With r²SCAN, we obtain for SnGeO4 (space group I41md) a shear modulus μ of 107 GPa and a Young's modulus of elasticity of 277 GPa. With r²SCAN, we obtain for monoclinic As17Fe7 (space group #12) a shear modulus μ of 77 GPa and a Young's modulus of elasticity of 186 GPa. With r²SCAN, we obtain for half-Heusler CaLiP a shear modulus μ of 21 GPa and a Young's modulus of elasticity of 54 GPa. With r²SCAN, we obtain for tetragonal GeNi6V (space group #123) a shear modulus μ of 99.5 GPa, a Young's modulus of elasticity of 260 GPa, a Poisson's ratio of 0.31, a volumetric mass density of 9.02 g/cm^3, a bulk modulus of elasticity of 224 GPa and an A^U of 0.54. Calculations on tetragonal Cu4Ga3La2Si (space group #115) with r²SCAN yield a shear modulus μ of 43.6 GPa, a Young's modulus of elasticity of 114 GPa, a Poisson's ratio of 0.30, a volumetric mass density of 7.09 g/cm^3, a bulk modulus of elasticity of 96.6 GPa and an A^U of 0.47. With r²SCAN, we obtain for orthorhombic CoIr5Ta2 (space group #38) a shear modulus μ of 176 GPa, a Young's modulus of elasticity of 446 GPa, a Poisson's ratio of 0.27, a volumetric mass density of 19.8 g/cm^3, a bulk modulus of elasticity of 320 GPa and an A^U of 0.11.